Computed values

compound & symmetry & case & functional & result \\
\hline
monoclinic MnTiSe$_4$ & C2/m & - & HSE06 & calculated E$_g$ 0.00 eV \\
orthorhombic Sc$_6$IrIn$_5$ & Immm & - & r2SCAN & Sc 3d PDOS at E$_F$ (states/eV/Sc atom) 0.92; Ir 5d PDOS at E$_F$ (states/eV/Ir atom) 0.25; In 5s PDOS at E$_F$ (states/eV/In atom) 0.021; In 5p PDOS at E$_F$ (states/eV/In atom) 0.26 \\
Ba2MnUO6 & Fm-3m & - & r2SCAN+U & average partial charge on barium by Bader partitioning 1.60 e; average partial charge on manganese by Bader partitioning 1.58 e; average partial charge on uranium by Bader partitioning 2.89 e; average partial charge on oxygen by Bader partitioning -1.28 e \\
monoclinic Ba$_4$AsSBr$_2$ & P2/m & - & r2SCAN+rVV10 & bare conduction-electron plasma energy E$_p$ 2.85 eV; lowest-energy plasmon 1.26 eV; width of the transparent region above the plasmon frequency 0.85 eV; solar absorptivity of the opaque material 73 %; fraction of daylight transmitted by a 10-nm-thick film 82 %; energy width ΔE of the hyperbolic window 0.00 eV \\
tetragonal Sc$_3$Ru$_2$Pd & P4/mmm & - & r2SCAN & resistivity ρ$_a$ at T = 300 K 8.2 μΩ-cm; c-axis resistivity at 300 K 6.5 μΩ-cm \\
RuGe4P4 & P1 & - & r2SCAN & ratio of bulk to shear moduli (K/G) 1.34; longitudinal sound velocity v$_L$ 6.55 km s⁻¹; S-wave velocity V$_S$ 4.01 km s⁻¹; average sound velocity 4.42 km s⁻¹; Debye temperature 501 K; minimal lattice thermal conductivity (k$_{min}$) 1.2 W/(m K) \\
chalcopyrite CuBSe$_2$ & - & -3% [001] uniaxial strain & PET-OMAD-S+D3(BJ) (machine-learned potential) & cell volume per atom 15.9 Å^3/atom \\
tetragonal MgPd$_{14}$Sn & P4/mmm & - & r2SCAN & bulk elastic modulus 171 GPa \\
RbPbCuCl4 & P21/m & - & r2SCAN+rVV10 & mean Bader atomic volume of rubidium 27.6 Å^3; mean Bader atomic volume of lead 23.1 Å^3; mean Bader atomic volume of copper 13.4 Å^3; mean Bader atomic volume of chlorine 29.5 Å^3 \\
triclinic ZnInGaTe$_2$S$_2$ & P1 & - & r2SCAN+rVV10 & electron effective mass at 11° from [01$\bar{1}$] 0.15 m₀; conduction-band effective mass at 22° from the a axis 0.19 m₀; electron effective mass in a direction tilted 23 degrees from the perpendicular to the ab plane 0.29 m₀ \\
rhombohedral Pb$_3$EuI$_8$ & R$\bar{3}$m & - & r2SCAN+rVV10 & magnitude of the Eu spin magnetic moment with spin-orbit coupling 6.88 μ_B; total spin magnetic moment with spin-orbit coupling 6.94 μB per formula unit \\
monoclinic CdTcO$_4$ & C2/c & - & r2SCAN & E above hull 11 meV atom⁻¹; crystal binding energy relative to isolated atoms 4.58 eV atom⁻¹; ρ 6.20 g/cc \\